DFT results

According to r²SCAN + SOC, holes in Zn2Sn2Sb3P in C2 (remark: The undoped crystal's own electrons and holes change the coefficient by 10 μV/K or more up to 10¹⁹ per cm³ at 600 K and up to 10¹⁹ at 900 K, and the second set's often at heavier doping and lower temperature too. Those values, of which some even have their sign reversed, hang on the gap, and on giving electrons and holes the same relaxation time. r2SCAN usually makes a gap too narrow. HSE06 gives these bands a gap of 0.55 eV) has a Seebeck coefficient at 600 K (doping 1e+18 per cm³) of 15 μV/K, a Seebeck coefficient at 600 K (doping 1e+19 per cm³) of 250 μV/K and a Seebeck coefficient at 600 K (doping 1e+20 per cm³) of 138 μV/K.

According to HSE06, La₂FeAlO₆ in R3̄ has a volume of 11.5 Å³/atom.

According to r²SCAN, TeO₃ in P4₁2₁2 has an electronic permittivity by r2SCAN of 4.09.

According to r²SCAN, MnNi5As in P4/mmm has an elastic constant (C11) of 238 GPa, an elastic constant (C12) of 141 GPa, an elastic constant (C13) of 140 GPa, an elastic constant (C33) of 230 GPa, an elastic constant (C44) of 101 GPa and an elastic constant (C66) of 98.1 GPa.